r2SCAN+rVV10 gives ordered Mg0.25Zn0.75S in I-42m, no. 121 (temperature: 300) a lattice thermal conductivity in its best direction at 300 K by the Boltzmann equation in r2SCAN of 19.75 W/(m K), a mean lattice thermal conductivity with one isotope of each element at 300 K by the Boltzmann equation in r2SCAN of 20.56 W/(m K), a share of the heat-carrying phonons' scattering that is by four-phonon collisions at 300 K by the Boltzmann equation in r2SCAN of 13.5 %, a free path beyond which half of the heat is carried at 300 K by the Boltzmann equation in r2SCAN of 283.9 nm, a lattice thermal conductivity along a at 300 K by the Boltzmann equation in r2SCAN of 19.75 W/(m K) and a lattice thermal conductivity along b at 300 K by the Boltzmann equation in r2SCAN of 19.75 W/(m K).

r²SCAN predicts that GaAsO4 in Cmmm, no. 65 (temperature: 300) has a lattice thermal conductivity in its best direction at 300 K by the Boltzmann equation in r2SCAN of 41.54 W/(m K), a mean lattice thermal conductivity with one isotope of each element at 300 K by the Boltzmann equation in r2SCAN of 31.12 W/(m K), a share of the heat-carrying phonons' scattering that is by four-phonon collisions at 300 K by the Boltzmann equation in r2SCAN of 7.7 %, a free path beyond which half of the heat is carried at 300 K by the Boltzmann equation in r2SCAN of 52.1 nm, a lattice thermal conductivity along a at 300 K by the Boltzmann equation in r2SCAN of 13.59 W/(m K) and a lattice thermal conductivity along b at 300 K by the Boltzmann equation in r2SCAN of 37.29 W/(m K).

r²SCAN predicts that SrGaAsO in P6_3mc, no. 186 has a lattice thermal conductivity in its best direction at 300 K by the Boltzmann equation in r2SCAN of 10.67 W/(m K).

r²SCAN predicts that Cu2MgSiSe3S in Cm has a lattice thermal conductivity in its best direction at 300 K by the Boltzmann equation in r2SCAN of 4.96 W/(m K).

r²SCAN gives MgAs2 in I4122 (temperature: 300, grain: 1) a lattice thermal conductivity in its best direction at 300 K by the Boltzmann equation in r2SCAN of 9.17 W/(m K), a mean lattice thermal conductivity with one isotope of each element at 300 K by the Boltzmann equation in r2SCAN of 7.29 W/(m K), a share of the heat-carrying phonons' scattering that is by four-phonon collisions at 300 K by the Boltzmann equation in r2SCAN of 7.9 %, a free path beyond which half of the heat is carried at 300 K by the Boltzmann equation in r2SCAN of 68.3 nm, a lattice thermal conductivity along a at 300 K by the Boltzmann equation in r2SCAN of 6.25 W/(m K) and a lattice thermal conductivity along b at 300 K by the Boltzmann equation in r2SCAN of 6.25 W/(m K).

r2SCAN+rVV10 predicts that Mg3TeSe2 in Cc, no. 9 has a lattice thermal conductivity in its best direction at 300 K by the Boltzmann equation in r2SCAN of 10.27 W/(m K).

r²SCAN predicts that CdGaON in Pca2_1, no. 29 has a lattice thermal conductivity in its best direction at 300 K by the Boltzmann equation in r2SCAN of 16.80 W/(m K).

r²SCAN predicts that NaCd2InTe4 (sodium cadmium indium telluride) in I-42m, no. 121 has a lattice thermal conductivity in its best direction at 300 K by the Boltzmann equation in r2SCAN of 1.47 W/(m K).

r²SCAN predicts that orthorhombic Zr3N4 has a lattice thermal conductivity in its best direction at 300 K by the Boltzmann equation in r2SCAN of 8.06 W/(m K).

r²SCAN gives chalcopyrite CdSiAs2 a lattice thermal conductivity in its best direction at 300 K by the Boltzmann equation in r2SCAN of 7.97 W/(m K).

r2SCAN+rVV10 gives MgBeSn2P4 (magnesium beryllium tin phosphide) in I-4, no. 82 a lattice thermal conductivity in its best direction at 300 K by the Boltzmann equation in r2SCAN of 20.58 W/(m K).

r²SCAN gives HoS2 (holmium sulfide) in P-1, no. 2 (temperature: 300) a lattice thermal conductivity in its best direction at 300 K by the Boltzmann equation in r2SCAN of 4.27 W/(m K), a mean lattice thermal conductivity with one isotope of each element at 300 K by the Boltzmann equation in r2SCAN of 3.54 W/(m K), a share of the heat-carrying phonons' scattering that is by four-phonon collisions at 300 K by the Boltzmann equation in r2SCAN of 10.9 %, a free path beyond which half of the heat is carried at 300 K by the Boltzmann equation in r2SCAN of 35.0 nm, a lattice thermal conductivity along a at 300 K by the Boltzmann equation in r2SCAN of 3.76 W/(m K) and a lattice thermal conductivity along b at 300 K by the Boltzmann equation in r2SCAN of 4.12 W/(m K).